With r2SCAN meta-GGA, we obtain for Pd1 Tb1 Tl1 (P-62m) a resistivity × MFP, worst axis of 32.2 ×10⁻¹⁶ Ω m².